Computed values

O interstitial at the WSi2/Si interface with WSi2(110) ∥ Si(111), 1.95×10¹⁴ per cm² | r²SCAN (remark: another sort of site lies lower; an idealized interface; this method failed its lab check) | electron barrier: 0.08 eV | hole barrier: 0.70 eV
Pm-3m NbIr3(100) on I41/amd TiO2(112) | r²SCAN+rVV10 with HSE06 band edges (remark: this method failed a lab check: a barrier's change between two metals on one substrate) | electron barrier: 0.82 eV | hole barrier: 2.77 eV
Cu (111)/ScPO4 (100) | r²SCAN+rVV10 with HSE06 band edges | electron barrier: 2.14 eV
F interstitial at the ScSi/Si interface with ScSi(010) ∥ Si(001), 1.69×10¹⁴ per cm² | HSE (remark: the Fermi level reaches a band edge; an idealized interface; the same calculation in r2SCAN failed its lab check) | electron barrier: 0.00 eV | hole barrier: 1.15 eV
Tm0.7La0.3O1.29N0.14–GaN interface | r²SCAN with hybrid band edges (remark: a learned potential made the glass; this method failed a lab check: barrier for electrons; 4f levels left out) | electron barrier: 1.666 eV
NiSb2 contact to SiGe (001) | r²SCAN with HSE06 band edges (remark: this method failed its lab check) | electron barrier: 0.78 eV | hole barrier: 0.25 eV
chalcopyrite AgGaTe2 (101) contacted by fcc Al (111) | r²SCAN+rVV10 with HSE06 band edges (remark: this method failed a lab check: a barrier's change between two metals on one substrate) | electron barrier: 0.452 eV | hole barrier: 0.607 eV
AgMg (110)/CaF2 (110) | r²SCAN+rVV10 with HSE06 band edges | electron barrier: 2.64 eV
cubic BaO (100) contacted by cubic TaC (100) | r²SCAN+rVV10 with HSE06 band edges (remark: this method failed a lab check: a barrier's change between two metals on one substrate) | electron barrier: 0.516 eV | hole barrier: 2.71 eV
Cl as an interstitial at the interface of Sc3Si5(11-20) on Si(001), 1.12×10¹⁴ per cm² | r²SCAN (remark: another sort of site lies lower; a lone dopant may differ; an idealized interface; this method failed its lab check) | electron barrier: 0.12 eV | hole barrier: 0.65 eV
PdCu3 contact to CdSe (10-10) | r²SCAN with HSE06 band edges (remark: this method failed its lab check) | electron barrier: -0.01 eV | hole barrier: 1.42 eV
Cr3Si contact to β-Ga2O3 (100) | r²SCAN with HSE06 band edges (remark: this method failed its lab check) | electron barrier: 0.29 eV | hole barrier: 3.90 eV
P63/mmc Zr(10-11) on I4/mcm SrS2(001), fit 3 | r²SCAN+rVV10 with HSE06 band edges (remark: this method failed a lab check: a barrier's change between two metals on one substrate) | electron barrier: 0.993 eV | hole barrier: 1.38 eV
InSe (0001) [P63/mmc] contacted by 413 MAX phase AlTi4N3 (0001) | r²SCAN+rVV10 with HSE06 band edges (remark: this method failed a lab check: a barrier's change between two metals on one substrate) | electron barrier: 0.571 eV | hole barrier: 0.551 eV
CoSi2 contact to Ga2AsP (001) | r²SCAN with HSE06 band edges (remark: this method failed a lab check: a barrier's change between two contacts on one III–V crystal; this method failed a lab check: a barrier's change between two nitrides or other such compounds on Si or Ge) | electron barrier: 1.22 eV | hole barrier: 0.59 eV
ScSi contact to Si (001), with As segregation | r²SCAN with HSE06 band edges (remark: this method failed its lab check) | electron barrier: 0.25 eV | hole barrier: 0.87 eV
Mo2N on AlGaAs2(001) | r²SCAN with HSE06 band edges (remark: this method failed its lab check) | electron barrier: 0.84 eV | hole barrier: 0.90 eV
tetragonal SrMoO4 (001) contacted by hexagonal PtSn (10-10) | r²SCAN+rVV10 with HSE06 band edges (remark: this method failed a lab check: a barrier's change between two metals on one substrate) | electron barrier: 0.76 eV | hole barrier: 4.42 eV
tetragonal ZnGa2Te4 (100) contacted by tetragonal TaMoN (001) | r²SCAN+rVV10 with HSE06 band edges (remark: this method failed a lab check: a barrier's change between two metals on one substrate) | electron barrier: 1.36 eV | hole barrier: 0.178 eV
Hf2Ga3 contact to α-Ga2O3 (11-20) | r²SCAN with HSE06 band edges (remark: this method failed its lab check) | electron barrier: 0.43 eV | hole barrier: 4.20 eV
MoSi2 contact to Ga2AsSb (110) | r²SCAN with HSE06 band edges (remark: this method failed a lab check: a barrier's change between two contacts on one III–V crystal; this method failed a lab check: a barrier's change between two nitrides or other such compounds on Si or Ge) | electron barrier: 0.0856 eV | hole barrier: 0.326 eV
cubic Ge (100) contacted by marcasite-type CuSe2 (101) | r²SCAN+rVV10 with HSE06 band edges (remark: this method failed a lab check: a barrier's change between two metals on one substrate) | electron barrier: 0.55 eV | hole barrier: 0.12 eV
rock-salt NaI (100) contacted by fcc Pd (100) | r²SCAN+rVV10 with HSE06 band edges (remark: this method failed a lab check: a barrier's change between two metals on one substrate) | electron barrier: 1.68 eV | hole barrier: 2.79 eV
cubic NaF (100) contacted by orthorhombic Fe3Al2Si4 (021) | r²SCAN+rVV10 with HSE06 band edges (remark: this method failed a lab check: a barrier's change between two metals on one substrate) | electron barrier: 2.67 eV | hole barrier: 6.17 eV
Au on InAlP2(110) | r²SCAN with HSE06 band edges (remark: this method failed a lab check: a barrier's change between two contacts on one III–V crystal; this method failed a lab check: a barrier's change between two nitrides or other such compounds on Si or Ge) | electron barrier: 1.38 eV | hole barrier: 0.86 eV
tetragonal BaSrTi2O6 (110) [perovskite (100)] contacted by TiSi2 (010) [Cmcm] | r²SCAN+rVV10 with HSE06 band edges (remark: this method failed a lab check: a barrier's change between two metals on one substrate) | electron barrier: 0.31 eV | hole barrier: 2.99 eV
monolayer MoTe2 on TiS2 | r²SCAN+rVV10 with HSE06 band edges (remark: this method failed a lab check: a barrier's change between two contacts, against spectra) | electron barrier: 1.375 eV | hole barrier: 0.001 eV
trigonal MgBe2N2 (10-11) contacted by hexagonal AuSn (10-10) | r²SCAN+rVV10 with HSE06 band edges (remark: this method failed a lab check: a barrier's change between two metals on one substrate) | electron barrier: 3.74 eV | hole barrier: 1.69 eV
rhombohedral GaF3 (11-20) contacted by tetragonal MoSi2 (001), coincidence cell 2 | r²SCAN+rVV10 with HSE06 band edges (remark: this method failed a lab check: a barrier's change between two metals on one substrate) | electron barrier: 1.38 eV | hole barrier: 6.38 eV
Be contact to GaN (10-10) | r²SCAN with HSE06 band edges (remark: this method failed its lab check) | electron barrier: 0.80 eV | hole barrier: 2.35 eV
TiO2 (101) [I41/amd] contacted by hexagonal C (0001) | r²SCAN+rVV10 with HSE06 band edges (remark: this method failed a lab check: a barrier's change between two metals on one substrate) | electron barrier: 0.297 eV | hole barrier: 3.30 eV
Ga0.8Hf0.2O1.6–GaN interface | r²SCAN with hybrid band edges (remark: a learned potential made the glass; this method failed a lab check: barrier for electrons) | electron barrier: 0.799 eV